Simulation summary

Calculations on the Ba-Sr compound BaSr2 (Cmcm, No. 63) with r2SCAN meta-GGA yield a worst-axis ρ0λ of 145 ×10⁻¹⁶ Ω m² and a transport spin polarization Pt of 43 %.
With r2SCAN meta-GGA, we obtain for the Ba-Pt-Ag compound BaPt3Ag2 (P6/mmm, No. 191) an interband ε2 at 3 eV of 12 and an interband ε2 at 5 eV of 4.7.
With r2SCAN+rVV10, we obtain for ThBrCl3 (Cmcm, No. 63) a computed Eg of 3.52 eV.
Calculations on rubidium tantalum sulfide (Rb3TaS4) (Pnma, No. 62) with r2SCAN+rVV10 yield a specific heat cv at 298 K of 0.329 J/(g K).
With r2SCAN+rVV10, we obtain for lead gold fluoride (PbAuF4) (P-1, No. 2) a DOS effective mass md* of the conduction band of 4.5 m₀, a conduction band effective density of states Nc at 300 K of 2.4e+20 per cm³, an energy distance from the lowest conduction band to the next of 2.05 eV, a hole effective mass mp* of 2.1 m₀, a valence-band density-of-states effective mass of 2.4 m₀ and an effective density of states at the valence band edge at 300 K of 9.5e+19 per cm³.
With r2SCAN+rVV10, we obtain for SrCeAg2Br8 (P-1) an Ag 4d orbital occupancy per atom of 9.9, a mean energy of the filled silver 4d states measured from the valence band edge of -2.24 eV, a Ce 5d orbital occupancy per atom of 2.0, a Ce 4f orbital occupancy per atom of 1.0, a mean energy of the filled cerium 4f states measured from the valence band edge of -1.52 eV and a Br 4p orbital occupancy per atom of 5.4.
With r2SCAN+U+rVV10, we obtain for Cs3Cr2Br9 (P63/mmc) a θCW of -3.8 K.
With r2SCAN meta-GGA, we obtain for potassium silver zinc fluoride (K3Ag2ZnF9) (C2/m, No. 12) an E_above_hull of 16 meV/atom, an atomisation energy per atom of 3.47 eV per atom and a mass per unit volume of 4.17 g/cc.
With r2SCAN+rVV10, we obtain for CsLiPr2S4 (Cmcm) (remark: 4f levels left out) an E_above_hull of 0.0 meV/atom and a mass per unit volume of 4.22 g/cc.
With r2SCAN meta-GGA, we obtain for the Zr-Nb-Ga compound ZrNbGa (I4/mmm, No. 139) a volume of 18.9 Å³ per atom.
Calculations on p-type carriers in cadmium hexacyanoosmate(II) (P-31m, No. 162) with HSE06+SOC yield a Seebeck coefficient at 600 K and a carrier concentration of 1e+18 cm⁻³ of 649 μV/K, a Seebeck coefficient at 600 K and a carrier concentration of 1e+19 cm⁻³ of 451 μV/K, a Seebeck coefficient at 600 K and a carrier concentration of 1e+20 cm⁻³ of 261 μV/K and a Seebeck coefficient at 600 K and a carrier concentration of 1e+21 cm⁻³ of 109 μV/K.
Calculations on Ruddlesden-Popper Sr2TiO4 (I4/mmm) with r2SCAN, of the electrons alone, at long wavelengths yield a n_max − n_min of 0.052 and an optical index n of 2.133.
With r2SCAN+rVV10, we obtain for Cs4Th2(P2S6)3 (P-1, No. 2) a C45 of -1.5 GPa, a C46 of -0.9 GPa and a C56 of -1.0 GPa.
Calculations on the Ca-Au-Sn compound CaAu2Sn7 (I4/mmm, No. 139) (+1.5% uniaxial deformation along [001]) with DFT (PBEsol) yield a volume of 25.6 Å³ per atom.
With r2SCAN+SOC, we obtain for p-type carriers in barium magnesium arsenide (Ba2MgAs2) (Cmc2_1, No. 36) (remark: The undoped crystal's own electrons and holes change the coefficient by 10 μV/K or more up to 10¹⁸ per cm³ at 900 K, and the second set's often at heavier doping and lower temperature too. Those values hang on the gap, and on giving electrons and holes the same relaxation time. r2SCAN usually makes a gap too narrow. HSE06 gives these bands a gap of 1.40 eV) a (PF/τ)_max (300 K, abs(S) ≥ 100 μV/K) of 4.1 ×10¹⁰ W/(m K² s).
Calculations on the Pd-Pt-Ag compound Pd2PtAg5 (Pbam, No. 55) with r2SCAN meta-GGA yield a formation energy per atom of -0.05 eV per atom.